Calculated properties

When triclinic AlH2KMg3O12Si3 (P1) is calculated with r2SCAN, the volume of the unit cell (Z = 1) is 249.7 Å³.
When BaYAuTeSe2 (C2/m) is calculated with r2SCAN+rVV10, the volume of the unit cell (24 atoms) is 694.3 Å³.
We ran r2SCAN on GdOs4GeSi (Cmmm) and found that its volume of the unit cell is 447.7 Å³ and its number of formula units Z is 4.
We ran PBEsol on trigonal CGeHfSn (P3m1) and found that its cell volume is 76.81 Å³, its number of atoms in the cell is 4 and its volume per atom is 19.20 Å³.
When tetragonal MnRhRu14 (P4/mmm) is calculated with r2SCAN, the cell volume is 216.6 Å³ and the number of formula units Z is 1.
When Li2In5As3Te4 (I-4m2) is calculated with r2SCAN+rVV10, the volume of the conventional unit cell is 853.4 Å³, the number of formula units Z is 2 and the volume per atom is 30.48 Å³.
We ran MACE-MPA-0 (machine-learned potential) on Nb2CrRu (P4/mmm) and found that its unit-cell volume (4 atoms) is 61.71 Å³.
We ran PET-MAD-S 1.6 (machine-learned potential) on monoclinic As3Ga6P2Sb (Cm) and found that its volume of the conventional unit cell (24 atoms) is 551.9 Å³.
When α-titanium (P63/mmc) is calculated with PET-OMAD-S (machine-learned potential), the volume of the conventional unit cell is 33.42 Å³ and the number of atoms in the cell is 2.
When tetragonal HfO8Si2Th (I-4m2) is calculated with MACE-MPA-0 (machine-learned potential), the unit-cell volume (Z = 2) is 297.1 Å³ and the volume per atom is 12.38 Å³.
When rhombohedral Al2AsGe4Y3Zn2 (R3m) is calculated with r2SCAN, the unit cell volume (hexagonal axes) is 761.0 Å³ and the number of atoms in the cell is 36.
When Hf2PbC (P63/mmc) is calculated with PBE, the unit cell volume is 145.8 Å³ and the number of atoms in the cell is 8.
When rutile titanium(IV) oxide is calculated with Buckingham (force field), the volume of the conventional unit cell (6 atoms) is 60.73 Å³.
When AuAg2S2 (I4/mmm) is calculated with PET-OMat-S (machine-learned potential), the unit cell volume is 216.5 Å³, the number of formula units Z is 2 and the volume per atom is 21.65 Å³.
We ran PBEsol on tetragonal Au2CoMg3 (P4/mmm) and found that its unit cell volume (6 atoms) is 95.42 Å³.
When monoclinic AgAlCl5 (C2/m) is calculated with r2SCAN+rVV10, the unit cell volume is 745.1 Å³ and the number of atoms in the cell is 28.
We ran PBEsol on WMoN2 (Imm2) and found that its unit cell volume is 80.10 Å³ and its number of formula units Z is 2.
When tetragonal C2HfNTi2 (I4mm) is calculated with r2SCAN, the unit cell volume (12 atoms) is 129.4 Å³.
When hexagonal Al6TiZr (P-6m2) is calculated with r2SCAN+D3(BJ), the volume of the conventional unit cell is 129.1 Å³, the number of formula units Z is 1 and the volume per atom is 16.14 Å³.
We ran PBE on Lu2NiCd (Fm-3m) and found that its volume of the unit cell (16 atoms) is 342.4 Å³.
When rhombohedral AlBe3LiO5 (R3m) is calculated with r2SCAN, the conventional cell volume (hexagonal axes, 30 atoms) is 219.6 Å³.
We ran r2SCAN on tetragonal Cu3NbO4 (I-42m) and found that its volume of the conventional unit cell is 198.1 Å³ and its number of atoms in the cell is 16.
We ran PET-OMat-S+D3(BJ) (machine-learned potential) on monoclinic copper trifluoride (CuF3) (C2/m) and found that its volume of the unit cell is 200.8 Å³, its number of atoms in the cell is 16 and its volume per atom is 12.55 Å³.
We ran optPBE-vdW on monoclinic H4K4SSe2Te (Cm) and found that its unit cell volume (Z = 2) is 645.7 Å³.
When orthorhombic NbO4Si (Cmmm) is calculated with r2SCAN+D3(BJ)-ATM, the unit cell volume (12 atoms) is 115.3 Å³.
We ran SevenNet-0 (machine-learned potential) on orthorhombic NbO4V (Cmmm) and found that its unit-cell volume is 140.6 Å³ and its number of atoms in the cell is 12.
We ran PET-OMat-S (machine-learned potential) on tetragonal InRu3Ti4 (P4/mmm) and found that its volume of the conventional unit cell is 125.3 Å³ and its number of formula units Z is 1.
We ran r2SCAN on tetragonal dimanganese arsenide (Mn2As) (P4/nmm) and found that its cell volume is 94.14 Å³, its number of atoms in the cell is 6 and its volume per atom is 15.69 Å³.
We ran PBEsol on orthorhombic Cd2PbS3 (Cmmm) and found that its unit-cell volume (12 atoms) is 290.7 Å³ and its volume per atom is 24.23 Å³.
When cubic aluminum trihydride (AlH3) (Fd-3m) is calculated with r2SCAN, the cell volume is 729.6 Å³, the number of atoms in the cell is 64 and the volume per atom is 11.40 Å³.
We ran PBEsol on NiSnSb (Pmn21) and found that its unit-cell volume is 121.7 Å³ and its number of formula units Z is 2.
When trigonal Bi2CsTe5Y6 (P3m1) is calculated with r2SCAN, the cell volume V is 459.3 Å³, the number of formula units Z is 1 and the volume per atom is 32.81 Å³.